{"compound": "Ca2Pd4GeAs3", "space_group": "No. 115", "method": "DFT-r2SCAN", "mean net atomic charge of Ca from Bader analysis [e]": 1.45, "mean net atomic charge of Pd from Bader analysis [e]": -0.48, "mean net atomic charge of Ge from Bader analysis [e]": 0.14, "mean net atomic charge of As from Bader analysis [e]": -0.38}
{"compound": "Ba3Sb2", "space_group": "R-3c", "method": "r2SCAN+rVV10", "mean net atomic charge of Ba from Bader analysis [e]": 1.30, "mean net atomic charge of Sb from Bader analysis [e]": -1.95}